DFT results

| formula | symmetry | case | functional | result |
|---|---|---|---|---|
| CaPd12Sn3 | P4/mmm, no. 123 | - | r²SCAN | reflectance (450 nm) 58 %; reflectance (550 nm) 65 %; reflectance (633 nm) 64 %; reflectance (650 nm) 64 % |
| η-Ti4Zn2N | - | - | r²SCAN | states at the Fermi level 0.69 per eV per atom |
| MgTiRuIr | F-43m, no. 216 | (111) biaxial strain, ε = -2% | LDA | density of states within about 0.2 eV of the Fermi level 0.693 states/eV per atom; mean Fermi velocity 4.434 10⁵ m/s |
| MnAu3Mg | P21/m, no. 11 | same cell size and shape as MnAu3Al | HSE06 | net magnetic moment 0.9 μB per atom |
| Ba3AlSb3 | Cmce, no. 64 | for T = 600 K | r²SCAN+rVV10 | lattice thermal conductivity within one 100 nm grain (a) 0.51 W/(m K); lattice thermal conductivity within one 100 nm grain (b) 0.55 W/(m K); lattice thermal conductivity within one 100 nm grain (c) 0.57 W/(m K) |
| K2NaBi | P63/mmc, no. 194 | -3% equibiaxial strain in (0001), other strain components zero | r²SCAN+D3(BJ)-ATM | calculated smallest direct gap 0.478 eV |
| PdAl2Cl8 | P21/c, no. 14 | - | r²SCAN+rVV10 shifted to the HSE06 gap | refractive index at 589 nm (at 36° from c) 1.70; refractive index at 589 nm (along b) 1.82; refractive index at 589 nm (at 42° from a) 1.83 |
| SbSi31O64 | C2, no. 5 | - | HSE06 | calculated band gap 2.2 eV |
| WAlSi | Fdd2, no. 43 | - | r²SCAN | states at the Fermi level per eV per atom of its element (W 5d) 0.98; states at the Fermi level per eV per atom of its element (Al 3p) 0.10; states at the Fermi level per eV per atom of its element (Si 3p) 0.087 |
| hexagonal InN(0001)A covered by cubic Nb3Ge(111) | - | - | r²SCAN+rVV10 | shortest distance across 1.98 Å; interface dipole 0.688 eV |
| Rb3Sc3US8 | R-3m, no. 166 | - | r²SCAN+rVV10 | mean electron effective mass 8.60 electron masses |
| Ag2SnSe3 | Cmc21 | (010) surface, 11.0 Å film | LDA | surface ionization energy 5.6 eV |
| Na3Ce2InS6 | C2/m | - | r²SCAN | field gradient Vzz (In) -1.27 ×10²¹ V/m²; field gradient's asymmetry (In) 0.12; quadrupole coupling size (In) 23.8 MHz; highest NQR line (In) 3.96 MHz |
| MgZrPt6 | P4/mmm, no. 123 | - | r²SCAN | field gradient Vzz (Mg) 0.13 ×10²¹ V/m²; field gradient's asymmetry (Mg) 0.00; quadrupole coupling size (Mg) 0.612 MHz; highest NQR line (Mg) 0.183 MHz; field gradient Vzz (Zr) -0.58 ×10²¹ V/m²; field gradient's asymmetry (Zr) 0.00 |
| Cs2Ag2ZrTe4 | C222, no. 21 | - | r²SCAN and r²SCAN+rVV10 | electronic permittivity 5.69; ionic permittivity 2.47; refractive index 2.39; birefringence 0.162; reflectance below the gap 0.168; electronic polarisability 47.4 Å³ per formula unit |
| calcium tartrate | C2/c, no. 15 | - | r²SCAN+rVV10 | nearest neighbours (H–O) 0.99 Å; nearest neighbours (H–C) 1.09 Å; nearest neighbours (C–O) 1.25 Å; nearest neighbours (Ca–O) 2.37 Å |